{"compound": "monoclinic BiS2", "space_group": "C2/m, no. 12", "system": "Se_S, site 4i at 0.46 0 0.05, in the growth that favours it most", "method": "r²SCAN+rVV10 with HSE06 band edges", "remark": "further charges may be stable", "formation energy with Fermi level at valence band top (charge +2) [eV]": -0.34, "formation energy with Fermi level at valence band top (charge 0) [eV]": 0.01, "formation energy with Fermi level at valence band top (charge -2) [eV]": 2.79}
{"compound": "HfZrO4", "space_group": "Pc", "system": "Sr on Hf's site, an ordered alloy", "method": "HSE06 hybrid DFT", "remark": "the host may rearrange around Sr_Hf(+2); the host may rearrange around Sr_Hf(+1)", "transition level above valence band (+2/+1) [eV]": 0.59, "transition level below conduction band (+2/+1) [eV]": 4.99}
{"compound": "KTlBa2Br6", "space_group": "R3", "method": "DFT (PBEsol)", "formation energy [eV/atom]": -1.93}
{"compound": "spinel CoRh2S4", "system": "V_Co^0, Co-rich", "method": "r2SCAN meta-GGA", "formation energy [eV]": 1.86}
{"compound": "KLiBe2Cl6", "space_group": "R-3", "method": "r²SCAN+rVV10", "volume [Å³/atom]": 24.1}
{"compound": "TbGaI", "space_group": "P-3m1", "method": "optB86b-vdW", "density [g/cm³]": 6.88, "energy above competing phases [meV/atom]": -67, "states at Fermi level [per eV per atom]": 0.23}
{"compound": "Sr5Ca2Sn3N2", "space_group": "Cmmm", "method": "r2SCAN meta-GGA", "elastic constant (C44) [GPa]": 27.7, "elastic constant (C55) [GPa]": 41.4, "elastic constant (C66) [GPa]": 39.8}
{"compound": "monoclinic Na3Sc(BO3)2", "space_group": "P21/c, no. 14", "system": "at 300 K", "method": "r2SCAN meta-GGA", "median speed (heat carriers) [km/s]": 2.9}
{"compound": "rhombohedral Mg4RhAg2", "space_group": "R-3m, no. 166", "method": "r2SCAN meta-GGA", "interband ε2 (3 eV)": 7.0, "interband ε2 (5 eV)": 3.1}
{"compound": "monoclinic Sn(SeO3)2", "space_group": "P21/c, no. 14", "system": "Sb_Sn", "method": "r²SCAN with HSE06 band edges", "zero phonon line (hole capture at charge -1) [eV]": 3.13, "relaxation energy (hole capture at charge -1) [eV]": 1.13, "mean phonon energy (hole capture at charge -1) [meV]": 63, "lower bound on the Huang Rhys factor (hole capture at charge -1)": 17.9, "classical barrier to nonradiative capture (hole capture at charge -1) [eV]": 0.88, "emission peak if radiative (hole capture at charge -1) [eV]": 2.00}
{"compound": "tetragonal Mo3CrRh4", "space_group": "I4/mmm, no. 139", "method": "r²SCAN + SOC", "magnetic anisotropy constant [MJ/m³]": -0.49, "magnetic anisotropy energy [meV per magnetic atom]": -0.35}
{"compound": "hcp Cu", "system": "+4.5% biaxial strain in the (0001) plane, other dimensions held", "method": "r2SCAN meta-GGA", "lowest optical phonon at the zone centre (negative if imaginary) [cm⁻¹]": 110.7}